formula & symmetry & theory & result \\
\hline
W$_{3}$S$_{5}$Te & Cm, #8 & rVV10 & unit cell volume (18 atoms) 361.8 Å³; volume per atom 20.10 Å³ \\
bismuth sulfide (Bi$_{2}$S$_{3}$) & R$\bar{3}$m, #166 & r²SCAN+rVV10 & unit cell volume (hexagonal axes) 393.0 Å³; number of atoms in the cell 15; volume per atom 26.20 Å³ \\
Ru2Ga2Ge & P-3m1 & HISS & unit cell volume (5 atoms) 75.58 Å³ \\
Ta$_{2}$NbFe$_{9}$ & R$\bar{3}$m, #166 & r²SCAN & unit cell volume (hexagonal axes, 36 atoms) 473.0 Å³ \\
Ge$_{3}$Ir$_{2}$Te$_{3}$ & R$\bar{3}$, #148 & r²SCAN & unit cell volume (hexagonal axes, 96 atoms) 2194 Å³ \\
B2 nickel monosilicide & Pm$\bar{3}$m, #221 & r²SCAN & unit cell volume (2 atoms) 21.94 Å³ \\
Pd$_{4}$C & Pm$\bar{3}$m, #221 & PET-OMat-S (machine-learned potential) & unit cell volume 70.08 Å³; number of formula units Z 1; volume per atom 14.02 Å³ \\
VRhGa$_{2}$ & Fm$\bar{3}$m, #225 & r²SCAN & unit cell volume (16 atoms) 224.5 Å³ \\
Cd$_{2}$Hg$_{2}$SeTe$_{3}$ & P3m1, #156 & GGA-PBEsol & unit cell volume 263.3 Å³; number of formula units Z 1; volume per atom 32.92 Å³ \\
GaHf$_{4}$Se$_{8}$ & F$\bar{4}$3m, #216 & GGA-PBE & unit cell volume (Z = 4) 1325 Å³; volume per atom 25.48 Å³ \\
NH$_{4}$In$_{2}$I$_{3}$ & Amm2, #38 & rev-vdW-DF2 & unit cell volume 497.8 Å³; number of atoms in the cell 20 \\
sodium tetrachloroindate (NaInCl$_{4}$) & P3m1, #156 & DFT-LDA & unit cell volume (6 atoms) 135.1 Å³; volume per atom 22.51 Å³ \\
SrCaMoO$_{5}$ & I4/mmm, #139 & r²SCAN & unit cell volume (32 atoms) 466.9 Å³ \\
hexagonal yttrium oxide & P$\bar{3}$m1, #164 & GGA-PBEsol & unit cell volume 66.25 Å³; number of formula units Z 1 \\
platinum monoboride (PtB) & I4/mmm, #139 & r²SCAN & unit cell volume 109.4 Å³; number of formula units Z 4 \\
MgCrVF$_{6}$ & Pmn2$_{1}$, #31 & r²SCAN & unit cell volume 220.5 Å³; number of atoms in the cell 18 \\
TiIrRhPt & Pmmm, #47 & GGA-PBEsol & unit cell volume (Z = 1) 56.52 Å³ \\
InGaNAs & P3m1 & GGA-PBE & unit cell volume (4 atoms) 78.72 Å³ \\
NaFeS$_{2}$ & I$\bar{4}$2d, #122 & r²SCAN & unit cell volume 365.8 Å³; number of atoms in the cell 16 \\
In$_{5}$Ga$_{2}$N$_{7}$ & P3$_{1}$, #144 & r²SCAN & unit cell volume (42 atoms) 599.3 Å³ \\
BaSc$_{2}$HfO$_{6}$ & P4/mmm, #123 & CHGNet 0.3.0 (machine-learned potential) & unit cell volume (10 atoms) 130.0 Å³ \\
AuCu & P$\bar{6}$m2, #187 & EAM (force field) & unit cell volume (Z = 1) 29.26 Å³ \\
LaAl$_{6}$ & Pm$\bar{3}$m, #221 & DFT-LDA & unit cell volume (Z = 1) 209.9 Å³ \\
K2CuNbS4 & Fddd & B3LYP & unit cell volume (Z = 8) 1843 Å³; volume per atom 28.80 Å³ \\
Pt₂BeAg & Fm3̄m, #225 & r²SCAN & unit cell volume 227.6 Å³; number of atoms in the cell 16 \\
PbSi5Ge6 & P3m1 & PET-OMAD-S (machine-learned potential) & unit cell volume (12 atoms) 272.2 Å³ \\
Ti$_{4}$NiRh & P4/mmm, #123 & SevenNet-0 (machine-learned potential) & unit cell volume (Z = 1) 90.41 Å³ \\
Sc3Rh4Zn & R-3m & r²SCAN & unit cell volume (hexagonal axes, Z = 3) 374.9 Å³ \\
Ni2AlIn5 & P2/m & PET-OMat-S (machine-learned potential) & unit cell volume 167.5 Å³; number of atoms in the cell 8; volume per atom 20.94 Å³ \\
NbPtIn & P$\bar{6}$2m, #189 & r²SCAN & unit cell volume (Z = 3) 161.0 Å³; volume per atom 17.88 Å³ \\
Ga$_{3}$In$_{2}$P$_{4}$Sb & Imm2, #44 & DFT-LDA & unit cell volume 464.6 Å³; number of formula units Z 2; volume per atom 23.23 Å³ \\
AcAuSb & P6$_{3}$/mmc, #194 & r²SCAN & unit cell volume 352.1 Å³; number of formula units Z 4 \\